Calculated properties

Calculations on SnAsTe₃ [R3m] with r²SCAN+rVV10 yield a unit cell volume (hexagonal axes, Z = 3) of 447.8 Å³. Calculations on V2Mo2O11 [R-3m] with r²SCAN+U yield a unit cell volume (hexagonal axes) of 636.8 Å³ and a number of formula units Z of 3.